[PET-OMat-S (machine-learned potential)] CsTbS₂ in #166: unit-cell volume (hexagonal axes) = 356.4 Å³, number of formula units Z = 3
[SevenNet-l3i5 (machine-learned potential)] Ti₃NbAl₂C₂ in #156: unit-cell volume = 113.5 Å³, number of atoms in the cell = 8
[r2SCAN+rVV10] Cs2HgBr3Cl in Immm: unit cell volume (Z = 2) = 523.7 Å³
[HSE06] Ba₂SrLu₄O₉ in #155: unit-cell volume (hexagonal axes) = 771.1 Å³, number of formula units Z = 3
[optB88-vdW] ZrNbO₄ in #115 (remark: doubtful: the cell isn't fully relaxed): unit-cell volume (Z = 1) = 66.33 Å³
[optB88-vdW] MgB in #194: unit cell volume = 53.33 Å³, number of formula units Z = 2
[r²SCAN] Y4ZrSi in Cm: volume of the unit cell (192 atoms) = 5524 Å³
[LAK] NaH₃Se₂O₆ (sodium trihydrogen selenite) in #14: cell volume V (Z = 2) = 285.6 Å³, volume per atom = 11.90 Å³
[r²SCAN] Mg₃Pt₄In in #139: cell volume = 255.7 Å³, number of atoms in the cell = 16
[SevenNet-l3i5 (machine-learned potential)] NiCu₆Ge in #38: conventional cell volume = 192.6 Å³, number of formula units Z = 2, volume per atom = 12.04 Å³
[revTPSS] Mg₄SnSb in #123: unit cell volume = 157.4 Å³, number of atoms in the cell = 6, volume per atom = 26.23 Å³
[PBEsol] La3Ru2Si3 in C2/m: unit cell volume = 352.9 Å³, number of atoms in the cell = 16, volume per atom = 22.06 Å³
[r²SCAN] CsK₃F₄ in #221: unit cell volume = 171.9 Å³, number of formula units Z = 1, volume per atom = 21.49 Å³
[optB88-vdW] NiAs-type IrSn in P63/mmc: unit-cell volume = 79.74 Å³, number of atoms in the cell = 4
[r²SCAN] CoNi3Pt2 in P2/c: conventional cell volume = 149.4 Å³, number of formula units Z = 2
[r²SCAN] SiSn in #186: conventional cell volume = 326.4 Å³, number of formula units Z = 6
[r²SCAN] Rb2AgAsF6 in Fm-3m: cell volume = 694.6 Å³, number of formula units Z = 4
[rVV10] MoO3-II in P21/m: unit-cell volume (Z = 2) = 103.3 Å³
[r²SCAN] TaNb₄Cu₄Si₄ in #87: volume of the conventional unit cell = 371.0 Å³, number of atoms in the cell = 26
[LAK] α-quartz silica: cell volume V (Z = 3) = 112.8 Å³, volume per atom = 12.54 Å³
[HSE06] BiAsO₃ in #198: unit cell volume (20 atoms) = 353.4 Å³, volume per atom = 17.67 Å³
[PET-OMat-S (machine-learned potential)] TaNb₃N₄ in #12: unit cell volume = 176.7 Å³, number of formula units Z = 2
[vdW-DF2] rock-salt RbF in Fm-3m: unit-cell volume = 188.3 Å³, number of formula units Z = 4
[r2SCAN+rVV10] In₃PS₂ in #156: unit-cell volume = 157.0 Å³, number of atoms in the cell = 6